DFT results

r2SCAN+U gives CsFeO2 (P21) a total magnetic moment of 0.00 μB/formula unit.

r2SCAN gives LaB2C4 (#63) a total magnetic moment of 0.00 μB/formula unit.

r2SCAN gives Zr4CoAl (#97) a total spin moment of 0.34 μB per formula unit.

r2SCAN predicts that hexagonal bismuth(III) phosphate (#152) has a magnetic moment per formula unit of 0.00 μB.

r2SCAN predicts that Sr6Pd2In (Immm) has a total spin moment per formula unit of 0.9 μB.

optB86b-vdW gives Ca3PdBr4 (#164) a total magnetic moment of 0.00 μB per formula unit.

r2SCAN predicts that Mn3Pt (#115) has a magnetic moment of 0.00 μB/formula unit.

r2SCAN predicts that Sn4Si (#147) has a net magnetic moment of 0.00 μB per formula unit.

B1WC gives Cs3TbF6 (#225) (remark: other calculations of this phase find no net moment) a magnetic moment per formula unit of 6.0 μB.

r2SCAN+U predicts that Mg3MnO4 (#221) has a magnetic moment per formula unit of 0.00 μB.

LDA predicts that SrHgPb (P63mc) has a total magnetic moment of 0.00 μB per formula unit.

r2SCAN+rVV10 gives LiSr2CuAs2 (#59) a total spin moment of 0.00 μB per formula unit.